DFT results

r2SCAN+SOC run on Ta11W (Cmmm), (010) surface, 13.9 Å film finished: calculated electronic band gap = 0.0 eV
revTPSS run on monoclinic magnesium tungstate finished: calculated electronic band gap = 3.5 eV [measured: band gap = 4.06 eV (wolframite, direct, optical absorption)]